Simulation summary

Tl2MnBr4Cl2 (I4/mmm) | DFT-HSE06 (remark: other calculations of this phase find no net moment) | total magnetic moment: 3.00 μB/formula unit
Zn2PtHf (Fm-3m) | DFT-r2SCAN | total magnetic moment: 0.00 μB/formula unit
Co2ScB2 (Fddd) | DFT-r2SCAN | total magnetic moment: 0.00 μB/formula unit
AlFe4Zr (F-43m) | DFT-r2SCAN | total magnetic moment: 7.48 μB/formula unit